r²SCAN+rVV10 gives Na3Sn4Cl12 [Im-3] a Fermi-level density of states g(EF) in the presence of SOC of 0.17 per eV per atom.

DFT-r2SCAN gives Pd12PtBi3 [#123] a Fermi-level density of states g(EF) in the presence of SOC of 0.47 per eV per atom.

r²SCAN+rVV10 gives SrGaBi2 [#123] a Fermi-level density of states g(EF) in the presence of SOC of 0.32 per eV per atom.

DFT-r2SCAN predicts that Nd5Ir3 [#130] has a Fermi-level density of states g(EF) in the presence of SOC of 0.70 per eV per atom.

r²SCAN+rVV10 gives Ba2SrSbN [#123] a Fermi-level density of states g(EF) in the presence of SOC of 0.04 per eV per atom.

r²SCAN+rVV10 predicts that Y2PIBr [#156] has a Fermi-level density of states g(EF) in the presence of SOC of 0.27 per eV per atom.

DFT-r2SCAN predicts that CaNi5Sb3 [Cmcm] has a Fermi-level density of states g(EF) in the presence of SOC of 0.51 per eV per atom.

DFT-r2SCAN predicts that ThTcAsN [#129] has a Fermi-level density of states g(EF) in the presence of SOC of 0.30 per eV per atom.